First-principles data

| Compound | Symmetry | Theory | Result |
|---|---|---|---|
| La2Pd6Ga | R-3m | r2SCAN | ρ × λ (worst axis) 25.5 ×10⁻¹⁶ Ω m² |
| NaLa2C3O9F | P-6m2 | PBEsol | GH 37.53 GPa; E_VRH 99.70 GPa; second-order elastic constant C11 175.8 GPa; second-order elastic constant C12 83.91 GPa; second-order elastic constant C13 50.57 GPa |